rock-salt zirconium mononitride, migration of the Nb_Zr–Va_Zr pair
functional: r²SCAN
three-dimensional migration energy: 4.23 eV
energy of the highest-lying transition state in which the impurity atom moves: 4.23 eV

Fr1 Hg1 Se3 Y1 (space group Cmcm, #63)
functional: r²SCAN+rVV10
mean atomic volume: 31.6 Å3/atom

amorphous Hf68Zr17Al10Si5 oxide
functional: r²SCAN+rVV10
remark: a learned potential made the glass
specific heat capacity in the harmonic approximation at 100 K: 0.126 kJ/(kg K)
specific heat capacity in the harmonic approximation at 150 K: 0.192 kJ/(kg K)
specific heat capacity in the harmonic approximation at 200 K: 0.245 kJ/(kg K)
specific heat capacity in the harmonic approximation at 250 K: 0.285 kJ/(kg K)
specific heat capacity in the harmonic approximation at room temperature: 0.315 kJ/(kg K)
specific heat capacity in the harmonic approximation at 400 K: 0.354 kJ/(kg K)

In1 Ir1 Sm1 (space group P-62m, #189)
functional: r²SCAN
absorption cross section per unit volume of a small sphere in water from 400 to 700 nm: 14 μm²/μm³
absorption cross section per unit volume of a small sphere in water from 700 to 1350 nm: 5.6 μm²/μm³